Calculated properties

ordered BeSn₀.₅Si₀.₅As₂ [Pc, #7] was studied in r2SCAN, where its mass per unit volume equals 4.69 g/cm^3, its energy relative to competing phases equals 19 meV/atom and its cohesive energy per atom equals 3.62 eV atom⁻¹.
delafossite InCuO₂ was studied in r2SCAN+rVV10, where its mass per unit volume equals 6.45 g/cm^3, its energy relative to competing phases equals 35 meV/atom and its cohesive energy per atom equals 4.48 eV atom⁻¹.
HfCuKS₃ [Cmcm, #63] was studied in r2SCAN, where its mass per unit volume equals 4.89 g/cm^3 and its cohesive energy per atom equals 4.81 eV atom⁻¹.
Within a learned potential, non-crystalline Si₀.₈Sc₀.₂O₁.₁₅₇N₀.₄₉₆ is found to have a ρ_mass of 2.782 g/cm^3, a number density of 78.092 atoms/nm³ and a mean cationic coordination number of 4.278.
Within r2SCAN, ordered YIn₁.₅Al₁.₅ [Pmmm, #47] is found to have a mass per unit volume of 5.743 g/cm^3, an average nearest-neighbor distance ⟨d_NN⟩ of 3.086 Å, a cell parameter a of 4.396 Å, a lattice parameter b of 4.440 Å, a lattice parameter c of 8.936 Å and an average In-site bond length (12 nearest neighbors) of 3.149 Å.
Zn₃₂CuTe₃₂ [R3m, #160] was studied in r2SCAN, where its mass per unit volume equals 5.63 g/cm^3, its energy relative to competing phases equals 39 meV/atom, its cohesive energy per atom equals 2.42 eV atom⁻¹ and its density of states at the Fermi level equals 0.03 per eV per atom.
cubic NbSrO₃ was studied in r2SCAN+rVV10, where its mass per unit volume equals 5.81 g/cm^3, its energy relative to competing phases equals 5 meV/atom, its cohesive energy per atom equals 6.60 eV atom⁻¹ and its density of states at the Fermi level equals 0.24 per eV per atom.
Y7Si3 [P63mc] was studied in r2SCAN, where its mass per unit volume equals 4.34 g/cm^3, its cohesive energy per atom equals 4.89 eV atom⁻¹ and its density of states at the Fermi level equals 0.645 per eV per atom.
Within r2SCAN, GaRu₃Ge₂ [P6₃/mmc, #194] is found to have a mass per unit volume of 8.622 g/cm^3, an average nearest-neighbor distance ⟨d_NN⟩ of 2.562 Å, a cell parameter a of 5.342 Å and a lattice parameter c of 8.076 Å.
Experimentally, Ag2Se (P212121) has a cohesive energy of 2.91 eV per atom (heats of formation). Experimentally, Ag2Se (α, orthorhombic, P212121) has a density of 8.24 g/cm³ (X-ray). Ag₂Se [Pnma, #62] was studied in r2SCAN, where its mass per unit volume equals 8.00 g/cm^3, its energy relative to competing phases equals 9 meV/atom and its cohesive energy per atom equals 2.88 eV atom⁻¹.
Co₂NdP₂ [I4/mmm, #139] was studied in r2SCAN, where its mass per unit volume equals 7.26 g/cm^3.
Within r2SCAN+rVV10, non-crystalline 58.7Ta₂O₅-34.7HfO₂-6.6Nb₂O₅ (mol%) (remark: a learned potential made the glass) is found to have a mass density ρ_m of 7.692 g/cm^3, a Young's modulus of 95.355 GPa, a mean cationic coordination number ⟨CN⟩ of 5.804, a mean bond length of 1.993 Å and a formation energy E_f of -3.132 eV atom⁻¹.
Within r2SCAN, O3-ScNaO₂ is found to have a mass per unit volume of 3.58 g/cm^3 and a cohesive energy per atom of 5.81 eV atom⁻¹.
MnSr₃O₅ [P4cc, #103] was studied in r2SCAN+U, where its mass per unit volume equals 4.78 g/cm^3 and its energy relative to competing phases equals 165 meV/atom.
Within HSE06, Sr3CoC3P3 [P63/m] is found to have a mass per unit volume of 3.277 g/cm^3, an average nearest-neighbor distance ⟨d_NN⟩ of 2.012 Å, a cell parameter a of 9.462 Å, a lattice parameter c of 5.892 Å and an average P nearest-neighbor distance of 1.670 Å.
Ba4Sr3Y5Al3SiO18N2 [Pm] was studied in r2SCAN, where its mass per unit volume equals 5.58 g/cm^3, its energy relative to competing phases equals 60 meV/atom and its cohesive energy per atom equals 6.23 eV atom⁻¹.
Within r2SCAN, In₂TeSSe [Cc, #9] (remark: doubtful: two programs disagree under PBEsol) is found to have a mass per unit volume of 4.393 g/cm^3.
Experiment gives VS (P63/mmc) a density of 4.89 g/cm³ (hexagonal, theoretical density). Within r2SCAN, VS [P63/mmc] is found to have a mass per unit volume of 4.40 g/cm^3, an energy relative to competing phases of -95 meV/atom and a cohesive energy per atom of 5.13 eV atom⁻¹.
Within r2SCAN, Ag₂BaO₂ [I4₁/amd, #141] is found to have a mass per unit volume of 6.90 g/cm^3, an energy relative to competing phases of 17 meV/atom and a cohesive energy per atom of 3.97 eV atom⁻¹.
Zr₉O₁₀ [Cm, #8] was studied in r2SCAN, where its mass per unit volume equals 6.87 g/cm^3, its energy relative to competing phases equals 38 meV/atom and its cohesive energy per atom equals 7.19 eV atom⁻¹.
amorphous Ge6S50Te44 was studied in r2SCAN+rVV10 (remark: a learned potential made the glass), where its dens. equals 4.16 g/cm^3.
Within a learned potential, non-crystalline Si₀.₅₆Y₀.₄₄O₁.₁₄₅N₀.₄₂₃ is found to have a ρ_mass of 3.912 g/cm^3, a number density of 76.512 atoms/nm³ and a mean cationic coordination number of 5.166.
Within r2SCAN, WCrB2 [Amm2] is found to have a mass per unit volume of 11.21 g/cm^3, an energy relative to competing phases of 2 meV/atom, a cohesive energy per atom of 6.36 eV atom⁻¹ and a density of states at the Fermi level of 0.52 per eV per atom.
V₃ZnO₇ [Pnma, #62] was studied in r2SCAN+U, where its mass per unit volume equals 4.09 g/cm^3 and its energy relative to competing phases equals 40 meV/atom.